First-principles data

compound & space group & case & theory & remark & result & measured \\
\hline
LaPbO$_2$F & No. 62 & - & r2SCAN+rVV10 & - & mass per unit volume 6.77 g/cm³; E$_{coh}$ 5.73 eV atom⁻¹ & - \\
GaN$_2$H$_6$F$_3$ & No. 12 & - & optB86b-vdW & - & formation energy from the elements -1.23 eV atom⁻¹ & - \\
VTi$_2$CN$_2$ & No. 107 & - & PBE & doubtful: it includes the strain energy of another functional's geometry & formation energy from the elements -1.25 eV atom⁻¹ & - \\
GeBrF5 & C2/c & - & r2SCAN+rVV10 & - & mass per unit volume 3.67 g/cm³; signed distance to the hull of all other phases (positive above) 61 meV atom⁻¹; E$_{coh}$ 3.38 eV atom⁻¹ & - \\
IrCu & No. 187 & - & LDA & - & lowest optical-branch frequency at the BZ center (negative for an imaginary mode) 110.6 cm-1 & - \\
GaCo & No. 221 & at the lattice parameters of RuGa & PBE & - & calculated E$_g$ 0.00 eV & - \\
BiSbSTe2 & R3m & sheet, 1 layer & MACE-MPA-0+D3(BJ) (machine-learned potential) & - & energy of cleavage 0.48 J/m^2 & - \\
Zn$_2$CdSeTe$_2$ & No. 119 & - & PBEsol & doubtful & static dielectric constant ε$_0$ 12.1 & - \\
AlGaPSb & No. 25 & - & PET-OMat-S (machine-learned potential) & - & lowest optical-branch frequency at the BZ center (negative for an imaginary mode) 75.94 cm-1 & - \\
Rb5GdO4 & Pmmn & - & r²SCAN & - & V/N 25.4 Å3/atom & - \\
InAg$_2$Au & No. 156 & - & r²SCAN & - & near-Fermi-level density of states (DOS, window half-width ≈ 0.2 eV) 0.220 states/eV per atom; mean Fermi velocity ⟨v$_F$⟩ 11.53 10⁵ m/s; ħω_p (directional average) 6.928 eV; ħω_p,ab 6.656 eV; Drude plasma energy ħω_p along the c axis 7.442 eV; orientation-averaged ρλ product 13.00 10⁻¹⁶ Ω m² & - \\
β-mercury(II) sulfide & - & - & PBEsol & - & modulus of rigidity (Hill average) 15.55 GPa; polycrystalline Young's modulus (Hill) 42.95 GPa; elastic constant C$_{11}$ 70.85 GPa; elastic constant C$_{12}$ 54.79 GPa; elastic constant C$_{44}$ 24.16 GPa; isotropic Poisson ratio (VRH) 0.381 & C11 = 81.3 GPa (cubic), C12 = 62.2 GPa (β, 300 K), C44 = 26.4 GPa (cubic) \\